Task: estimate the PBEsol+DMFT result for HfW$_{2}$TiO$_{8}$ (Cmmm) (on the lattice of HfZr2TiO8).
Answer: electronic specific heat coefficient C$_{el}$/T 15.95 mJ/(mol K²)

Task: estimate the r²SCAN result for Li$_{2}$SrCu$_{2}$P$_{2}$ (R-3m).
Answer: hull distance 0.0 meV per atom, crystal binding energy relative to isolated atoms 3.58 eV per atom, electronic DOS g(E$_{F}$) 0.14 per eV per atom, bare electronic specific heat coefficient γ 2.24 mJ/(mol K²) and mass per unit volume 4.22 g/cm³

Q: What does PBEsol+DMFT give for Ni$_{3}$SnN (Pm-3m) (+1.5% biaxial strain in the (111) plane)?
A: The electronic specific heat coefficient C$_{el}$/T is 11.330 mJ/(mol K²).

Q: What does r²SCAN give for Ba2Au7As (P-4m2)?
A: The hull distance is 107 meV per atom, the crystal binding energy relative to isolated atoms is 3.60 eV per atom, the electronic DOS g(E$_{F}$) is 0.27 per eV per atom, the bare electronic specific heat coefficient γ is 6.5 mJ/(mol K²), the mass per unit volume is 11.7 g/cm³ and the SOC-corrected formation energy is -0.506 eV per atom.

Task: estimate the r²SCAN+rVV10 result for Sc$_{3}$AsTe$_{3}$ (P6$_{3}$/m).
Answer: constant-volume heat capacity at 50 K 60.9 J/(mol K), constant-volume heat capacity at 100 K 120.4 J/(mol K), constant-volume heat capacity at 200 K 156.8 J/(mol K), constant-volume heat capacity at 298 K 166.6 J/(mol K), constant-volume heat capacity at 600 K 172.2 J/(mol K) and constant-volume heat capacity at 1000 K 173.6 J/(mol K)

Q: What does r²SCAN give for SrBe$_{13}$ (Fm-3c)?
A: The hull distance is 0.0 meV per atom, the crystal binding energy relative to isolated atoms is 3.71 eV per atom, the electronic DOS g(E$_{F}$) is 0.10 per eV per atom, the bare electronic specific heat coefficient γ is 3.5 mJ/(mol K²) and the mass per unit volume is 2.41 g/cm³.
In experiments on SrBe13 (Fm-3c), the density is 2.378 g/cm³ (X-ray density).

Task: estimate the r²SCAN, harmonic, at constant volume result for AlAsO$_{4}$ (aluminum arsenate) (Cmmm).
Answer: harmonic heat capacity at 298 K by r2SCAN 96.0 J/(mol K)

Task: estimate the r²SCAN result for Fe$_{2}$Rh$_{5}$Zn (I4/mmm).
Answer: hull distance 124 meV per atom, crystal binding energy relative to isolated atoms 4.90 eV per atom, electronic DOS g(E$_{F}$) 0.69 per eV per atom, bare electronic specific heat coefficient γ 13.04 mJ/(mol K²) and mass per unit volume 10.69 g/cm³

Task: estimate the r²SCAN+rVV10 result for BaGeP$_{2}$ (I-42d).
Answer: constant-volume heat capacity at 50 K 32.4 J/(mol K), constant-volume heat capacity at 100 K 58.8 J/(mol K), constant-volume heat capacity at 200 K 83.2 J/(mol K), constant-volume heat capacity at 298 K 91.2 J/(mol K), constant-volume heat capacity at 600 K 97.6 J/(mol K) and constant-volume heat capacity at 1000 K 98.8 J/(mol K)

Q: What does r²SCAN+DMFT at 600 K with a fixed double counting give for TiCrMnC (P4/nmm) (double counting: fixed, bands: r2scan, kelvin: 600)?
A: The DMFT magnetic-ion character of the band-edge states (lesser of the two edge values, 0 if there is no gap or a broad band defines it) is 0.00 % and the electronic heat capacity coefficient by DMFT is 14.0 mJ/(mol K²).

Q: What does r²SCAN+rVV10 give for MgPSeS$_{2}$ (C2/m)?
A: The vibrational entropy at 50 K is 11.5 J/(mol K), the vibrational entropy at 100 K is 39.0 J/(mol K), the vibrational entropy at 200 K is 91.5 J/(mol K), the vibrational entropy at 298 K is 132.0 J/(mol K), the vibrational entropy at 600 K is 212.0 J/(mol K) and the vibrational entropy at 1000 K is 274.0 J/(mol K).

Task: estimate the r²SCAN+rVV10 result for CuPt-ordered InAs$_{0.5}$P$_{0.5}$.
Answer: constant-volume heat capacity at 50 K 16.4 J/(mol K), constant-volume heat capacity at 100 K 30.2 J/(mol K), constant-volume heat capacity at 200 K 42.6 J/(mol K), constant-volume heat capacity at 298 K 46.2 J/(mol K), constant-volume heat capacity at 600 K 49.0 J/(mol K) and constant-volume heat capacity at 1000 K 49.6 J/(mol K)